ZnSn$_{2}$Se$_{4}$ (zinc tin selenide) (space group C2) by r²SCAN+rVV10 -> electron effective mass m$_{n}$* (density of states) 0.27 m_e, effective density of states in the conduction band at 300 K 3.4e+18 per cm³, energy distance from the lowest conduction band to the next 1.61 eV, effective hole mass 0.31 m_e, m$_{dh}$* 0.53 m_e, effective density of states in the valence band at 300 K 9.7e+18 per cm³